Computed values

| Compound | Space group | System | Method | Result |
|---|---|---|---|---|
| TaSn3S4Se4 | Pm | sheet, 2 layers | r2SCAN+D3(BJ) | average nearest-neighbor distance ⟨dNN⟩ 2.544 Å; geometric thickness (center to center of the outermost atoms) 9.275 Å; average interlayer spacing 6.076 Å |
| Na3AsS4 | Pmn2_1 | on the lattice of Ag3AsS4 | r²SCAN | average nearest-neighbor distance ⟨dNN⟩ 2.389 Å; ⟨d⟩ from the Na site to its 4 NNs 2.804 Å |
| Ta5S8 | C2/m | +2.4% biaxial strain in the (100) plane, other dimensions held | r2SCAN+D3(BJ) | average nearest-neighbor distance ⟨dNN⟩ 2.467 Å; smallest first-neighbour distance of sulfur 2.439 Å; maximum first-shell bond length around sulfur 2.547 Å |
| InZnSc (10-10) | P-62m | 19.7 Å film | r²SCAN | average nearest-neighbor distance ⟨dNN⟩ 2.807 Å; distance between the top and bottom atomic planes of the slab 18.00 Å; minimum atomic pair distance r_min 2.722 Å |
| Cu3AgTi2 (11-20) | P3m1 | 8.1 Å film | r²SCAN | average nearest-neighbor distance ⟨dNN⟩ 2.462 Å; distance between the top and bottom atomic planes of the slab 7.839 Å; minimum atomic pair distance r_min 2.318 Å |
| Hf6Sb2As | - | (10-10)-cut slab, about 13 Å thick (on the ordered crystal's own axes), with Ti for the outermost Hf | PBEsol | average nearest-neighbor distance ⟨dNN⟩ 2.752 Å; geometric thickness (center to center of the outermost atoms) 10.85 Å; first-neighbor distance from a substitutional site to the film's host atoms 2.606 Å |
| Al3CuNi2 | P3m1 | on the lattice of Ni2AgAl3 | r²SCAN | average nearest-neighbor distance ⟨dNN⟩ 2.508 Å; ⟨d⟩ from the Cu site to its 12 NNs 2.703 Å |
| SnHf3O8 | P-43m | on the lattice of Hf3GeO8 | r²SCAN | average nearest-neighbor distance ⟨dNN⟩ 2.037 Å; ⟨d⟩ from the Sn site to its 4 NNs 1.962 Å |
| Mo2V4Zr2Si3Ge | C2 | on the lattice of Zr2Ta4Mo2Si3Ge | r²SCAN | average nearest-neighbor distance ⟨dNN⟩ 2.597 Å; ⟨d⟩ from the V site to its 15 NNs 3.050 Å |
| NiCuSb | P4/nmm | on the lattice of RhNiSb | r²SCAN | average nearest-neighbor distance ⟨dNN⟩ 2.589 Å; ⟨d⟩ from the Cu site to its 13 NNs 2.972 Å |
| Mo2O3 (11-20) | R-3c | 9.3 Å film | r²SCAN | average nearest-neighbor distance ⟨dNN⟩ 2.014 Å; distance between the top and bottom atomic planes of the slab 8.419 Å; minimum atomic pair distance r_min 1.917 Å |
| GeSn11 | P31m | +3% shear strain between [0001] and [1-100] | r²SCAN | average nearest-neighbor distance ⟨dNN⟩ 2.760 Å; smallest first-neighbour distance of germanium 2.666 Å; maximum first-shell bond length around germanium 2.681 Å |
| RhW | Amm2 | on the lattice of CrRh | PBEsol | average nearest-neighbor distance ⟨dNN⟩ 2.534 Å; average distance from the W site to its first coordination shell 2.596 Å |
| RbLiO | Pnma | (110) surface, 9.2 Å film | PBEsol | average nearest-neighbor distance ⟨dNN⟩ 2.100 Å; distance between the top and bottom atomic planes of the slab 10.42 Å; minimum atomic pair distance r_min 1.755 Å |
| AuCuLa2 | Amm2 | on the lattice of La2PtAu | r²SCAN | average nearest-neighbor distance ⟨dNN⟩ 3.013 Å; ⟨d⟩ from the Cu site to its 9 NNs 3.100 Å |
| cubic HfCs2Br6 | - | on the lattice of Cs2PoBr6 | r²SCAN | average nearest-neighbor distance ⟨dNN⟩ 2.917 Å; ⟨d⟩ from the Hf site to its 6 NNs 2.623 Å |